* LiZnGe [F-43m]: SevenNet-l3i5 (machine-learned potential) volume of the unit cell (12 atoms) 209.5 Å³